DFT results

cubic Fr2LiCmBr6 [Fm-3m, #225] by r2SCAN+rVV10 => electric field gradient Vzz at Fr 0.00 ×10²¹ V/m², electric field gradient Vzz at Li 0.00 ×10²¹ V/m², principal component of the electric field gradient tensor at curium 0.00 ×10²¹ V/m², electric field gradient Vzz at Br 9.18 ×10²¹ V/m², (Vxx − Vyy)/Vzz at the Br site 0.00, magnitude of the Br quadrupole coupling constant 68.5 MHz
triclinic LiUVO6 (lithium uranium vanadium oxide) [P-1, #2] by DFT-r2SCAN => electric field gradient Vzz at Li 0.111 ×10²¹ V/m², (Vxx − Vyy)/Vzz at the Li site 0.21, magnitude of the Li quadrupole coupling constant 0.108 MHz, highest NQR transition frequency for Li 0.054 MHz, electric field gradient Vzz at V 2.14 ×10²¹ V/m², (Vxx − Vyy)/Vzz at the V site 0.32
triclinic C16H22Br6F2N2Sn [P-1, #2] by r2SCAN+rVV10 => electric field gradient Vzz at F 27.4 ×10²¹ V/m², (Vxx − Vyy)/Vzz at the F site 0.19
tetragonal intermetallic YScAg [I4mm, #107] by DFT-r2SCAN => electric field gradient Vzz at Ag -4.46 ×10²¹ V/m², (Vxx − Vyy)/Vzz at the Ag site 0.00
HfPtAl2 [Cmcm] by DFT-r2SCAN => electric field gradient Vzz at Al 1.13 ×10²¹ V/m², (Vxx − Vyy)/Vzz at the Al site 0.02
Ca4ZrTi3Si4O20 [P-1] by DFT-r2SCAN => electric field gradient Vzz at Zr -8.52 ×10²¹ V/m², (Vxx − Vyy)/Vzz at the Zr site 0.28, magnitude of the Zr quadrupole coupling constant 36.2 MHz, highest NQR transition frequency for Zr 10.7 MHz
tetragonal Ra2MnSi2O7 [P-42_1m, #113] by r2SCAN+U => electric field gradient Vzz at Ra 17.8 ×10²¹ V/m², (Vxx − Vyy)/Vzz at the Ra site 0.66, electric field gradient Vzz at Mn 6.82 ×10²¹ V/m², (Vxx − Vyy)/Vzz at the Mn site 0.00, magnitude of the Mn quadrupole coupling constant 54.4 MHz, highest NQR transition frequency for Mn 16.3 MHz
orthorhombic Ca2NiRhGe4 (calcium nickel rhodium germanide) [Amm2, #38] by DFT-r2SCAN => electric field gradient Vzz at Ni -1.48 ×10²¹ V/m², (Vxx − Vyy)/Vzz at the Ni site 0.89, magnitude of the Ni quadrupole coupling constant 5.78 MHz, highest NQR transition frequency for Ni 3.25 MHz, electric field gradient Vzz at Rh -4.20 ×10²¹ V/m², (Vxx − Vyy)/Vzz at the Rh site 0.13
Y5CoRh4 [P4/mmm] by DFT-r2SCAN => electric field gradient Vzz at Co 1.59 ×10²¹ V/m², (Vxx − Vyy)/Vzz at the Co site 0.00, magnitude of the Co quadrupole coupling constant 16.2 MHz, highest NQR transition frequency for Co 3.46 MHz
YTe5 [Cmcm] by r2SCAN+rVV10 => electric field gradient Vzz at Y 1.25 ×10²¹ V/m², (Vxx − Vyy)/Vzz at the Y site 0.42
HfTiSbAs [P63mc] by DFT-r2SCAN => electric field gradient Vzz at As 2.09 ×10²¹ V/m², (Vxx − Vyy)/Vzz at the As site 0.00, magnitude of the As quadrupole coupling constant 15.7 MHz, highest NQR transition frequency for As 7.85 MHz
trigonal Sr2RhC2 (strontium rhodium carbide) [P-3m1, #164] by DFT-r2SCAN => electric field gradient Vzz at Sr 7.46 ×10²¹ V/m², (Vxx − Vyy)/Vzz at the Sr site 0.00, magnitude of the Sr quadrupole coupling constant 55.0 MHz, highest NQR transition frequency for Sr 9.17 MHz, electric field gradient Vzz at Rh -22.5 ×10²¹ V/m², (Vxx − Vyy)/Vzz at the Rh site 0.00
Au3SiBi [Pmn21] by DFT-r2SCAN => electric field gradient Vzz at Si -1.45 ×10²¹ V/m², (Vxx − Vyy)/Vzz at the Si site 0.74, electric field gradient Vzz at Bi -42.6 ×10²¹ V/m², (Vxx − Vyy)/Vzz at the Bi site 0.36, magnitude of the Bi quadrupole coupling constant 435 MHz, highest NQR transition frequency for Bi 71.8 MHz
trigonal MgInGaF6 (magnesium indium gallium fluoride) [P312, #149] by DFT-r2SCAN => electric field gradient Vzz at F 7.74 ×10²¹ V/m², (Vxx − Vyy)/Vzz at the F site 0.52
monoclinic KTl2UCl6 (potassium thallium uranium chloride) [C2/m, #12] by r2SCAN+U => electric field gradient Vzz at K -0.87 ×10²¹ V/m², (Vxx − Vyy)/Vzz at the K site 0.34, magnitude of the K quadrupole coupling constant 1.27 MHz, highest NQR transition frequency for K 0.647 MHz, electric field gradient Vzz at Tl -4.33 ×10²¹ V/m², (Vxx − Vyy)/Vzz at the Tl site 0.73
orthorhombic AgInHfTe3 (silver indium hafnium telluride) [Cmcm, #63] by r2SCAN+rVV10 => electric field gradient Vzz at Ag 2.06 ×10²¹ V/m², (Vxx − Vyy)/Vzz at the Ag site 0.63, electric field gradient Vzz at In 1.77 ×10²¹ V/m², (Vxx − Vyy)/Vzz at the In site 0.51, magnitude of the In quadrupole coupling constant 33.0 MHz, highest NQR transition frequency for In 5.39 MHz
Hf6SnBi [Pm-3] by DFT-r2SCAN => electric field gradient Vzz at Hf -9.66 ×10²¹ V/m², (Vxx − Vyy)/Vzz at the Hf site 0.85, magnitude of the Hf quadrupole coupling constant 788 MHz, highest NQR transition frequency for Hf 156 MHz, electric field gradient Vzz at Sn 0.00 ×10²¹ V/m², electric field gradient Vzz at Bi 0.00 ×10²¹ V/m²
orthorhombic intermetallic Zr3Ti2Rh3 [Immm, #71] by DFT-r2SCAN => electric field gradient Vzz at Ti -2.00 ×10²¹ V/m², (Vxx − Vyy)/Vzz at the Ti site 0.08, magnitude of the Ti quadrupole coupling constant 11.9 MHz, highest NQR transition frequency for Ti 2.55 MHz
tetragonal intermetallic BaRuInGa2 [P4/mmm, #123] by DFT-r2SCAN => electric field gradient Vzz at Ba -0.12 ×10²¹ V/m², (Vxx − Vyy)/Vzz at the Ba site 0.00, magnitude of the Ba quadrupole coupling constant 0.704 MHz, highest NQR transition frequency for Ba 0.352 MHz, electric field gradient Vzz at Ru 0.41 ×10²¹ V/m², (Vxx − Vyy)/Vzz at the Ru site 0.00
monoclinic Y2PtGeSi [C2/m, #12] by DFT-r2SCAN => electric field gradient Vzz at Ge 9.60 ×10²¹ V/m², (Vxx − Vyy)/Vzz at the Ge site 0.59, magnitude of the Ge quadrupole coupling constant 45.5 MHz, highest NQR transition frequency for Ge 7.36 MHz, electric field gradient Vzz at Si 3.46 ×10²¹ V/m², (Vxx − Vyy)/Vzz at the Si site 0.50
Cs3Ge2Br3Cl4 [Imm2] by r2SCAN+rVV10 => electric field gradient Vzz at Ge -3.64 ×10²¹ V/m², (Vxx − Vyy)/Vzz at the Ge site 0.51, magnitude of the Ge quadrupole coupling constant 17.3 MHz, highest NQR transition frequency for Ge 2.82 MHz
triclinic MnGa2TeSe3 [P1, #1] by r2SCAN+rVV10 => electric field gradient Vzz at Mn 1.57 ×10²¹ V/m², (Vxx − Vyy)/Vzz at the Mn site 0.86, magnitude of the Mn quadrupole coupling constant 12.5 MHz, highest NQR transition frequency for Mn 3.39 MHz, electric field gradient Vzz at Te -32.4 ×10²¹ V/m², (Vxx − Vyy)/Vzz at the Te site 0.65
rhombohedral Cs3NbOS3 [R3m, #160] by r2SCAN+rVV10 => electric field gradient Vzz at S -1.12 ×10²¹ V/m², (Vxx − Vyy)/Vzz at the S site 0.34, magnitude of the S quadrupole coupling constant 1.88 MHz, highest NQR transition frequency for S 0.959 MHz
tetragonal intermetallic MgRh5In4 [P4/mmm, #123] by DFT-r2SCAN => electric field gradient Vzz at Mg 0.24 ×10²¹ V/m², (Vxx − Vyy)/Vzz at the Mg site 0.00, magnitude of the Mg quadrupole coupling constant 1.16 MHz, highest NQR transition frequency for Mg 0.349 MHz